{"compound": "Nb5 Si3", "space_group": "I4/mcm, no. 140", "method": "r2SCAN", "negative of the reaction energy for H2 uptake [eV per molecule]": 0.17, "H2 mass uptake (step 1) [%]": 0.43}